compound, space group, functional, result
Mo2IrRh, "P4/mmm, No. 123", PET-OMAD-S (machine-learned potential), unit cell volume (Z = 1) 57.58 Å³; volume per atom 14.39 Å³
tetragonal diplatinum silicide, -, DFT (PBEsol), unit cell volume 91.75 Å³; number of atoms in the cell 6
Sc2S3 (scandium(III) sulfide), "C2/m, No. 12", WC, volume of the unit cell (20 atoms) 413.3 Å³
CaCdO2, "Pnma, No. 62", r2SCAN meta-GGA, unit cell volume (Z = 4) 218.4 Å³; volume per atom 13.65 Å³